Computed values

r2SCAN+U predicts that TlCo(SO4)2 in C2/m has an energy above hull (E_hull) of 39 meV/atom, a density of 4.44 g/cm3 and a formation energy with SOC of -1.428 eV/atom.
DFT-r2SCAN gives As2 Na1 O7 Y1 in C2 an energy above hull (E_hull) of 18 meV/atom, an atomisation energy per atom of 4.96 eV/atom and a density of 3.92 g/cm3.
DFT-r2SCAN gives O12 Sc4 Ti3 in P-1 an energy above hull (E_hull) of 11 meV/atom, an atomisation energy per atom of 6.98 eV/atom and a density of 4.20 g/cm3.
r2SCAN+U gives Mo1 Na3 O6 Sc2 in C2/m an energy above hull (E_hull) of 0.0 meV/atom and a density of 4.16 g/cm3.
r2SCAN+rVV10 gives Ag3BiSe3 in R-3 an energy above hull (E_hull) of 55 meV/atom, an atomisation energy per atom of 3.07 eV/atom, a density of 7.62 g/cm3 and a formation energy with SOC of -0.150 eV/atom.
r2SCAN+rVV10 gives Ag1 Al2 Br1 Te3 in Cm an energy above hull (E_hull) of 43 meV/atom, an atomisation energy per atom of 3.36 eV/atom, a density of 4.63 g/cm3 and a formation energy with SOC of -0.548 eV/atom.
r2SCAN+rVV10 predicts that lanthanum oxynitrate in Pcca has an energy above hull (E_hull) of 0.0 meV/atom, an atomisation energy per atom of 5.30 eV/atom and a density of 4.72 g/cm3.
r2SCAN+rVV10 predicts that Rb3CaSn2Cl9 in P-3m1 has an energy above hull (E_hull) of 69 meV/atom, an atomisation energy per atom of 3.50 eV/atom, a density of 2.90 g/cm3 and a formation energy with SOC of -1.936 eV/atom.